Calculated properties

formula, symmetry, case, method, remark, result
hexagonal Cu6WSiS8, P63mc, 300 K, r²SCAN, -, force from third-order IFCs as % of that from second-order IFCs at classical thermal displacements 20; percentage contribution of four-phonon processes to the scattering of heat-carrying phonons 11; 100 × κC/(κP + κC) 2
orthorhombic AgZnPS4, Pna21, point defect Al_Zn, DD-RSH-CAM, further charges may be stable, trap level Et − Ev (+1/-1) 2.98 eV; trap depth Ec − Et (+1/-1) 0.94 eV; trap level Et − Ev (-1/-3) 3.70 eV; trap depth Ec − Et (-1/-3) 0.22 eV
tetragonal Mg4ZrAg5 intermetallic, P4/mmm, "(110)-plane biaxial strain: +1%, cell clamped out of plane", GGA-PBEsol, -, average DOS within approximately ±0.2 eV of the Fermi level 0.479 states/eV per atom; energy difference ΔE with respect to the unstrained lattice 2.017 meV/atom; average in-plane stress (tensile positive) 1.769 GPa
Cs3ZnH5, I4/mcm, "Zn vacancy, in equilibrium with the phases into which the crystal would decompose", r2SCAN with HSE06 band edges, further charges may be stable, charge-state +2 formation energy (EF at the VB maximum) -1.50 eV; charge-state +1 formation energy (EF at the VB maximum) 0.21 eV; charge-state 0 formation energy (EF at the VB maximum) 1.76 eV; charge-state -1 formation energy (EF at the VB maximum) 5.16 eV; charge-state -2 formation energy (EF at the VB maximum) 7.40 eV